Ni2Ga-based alloy with site fractions of 5/16 Pd on the Ni sublattice and 2/8 Al on the Ga sublattice; r2SCAN (remark: it fails the test of stability); volume change on forming from the elements: -12.02 %; heat of formation: -0.4313 eV/atom; energy above competing phases: 0.0493 eV/atom
MoNd2O10Se2 (#2); r2SCAN; vibrational entropy (50 K): 27 J/(mol K); vibrational entropy (100 K): 94 J/(mol K); vibrational entropy (200 K): 225 J/(mol K); vibrational entropy (298 K): 328 J/(mol K); vibrational entropy (600 K): 552 J/(mol K); vibrational entropy (1000 K): 734 J/(mol K)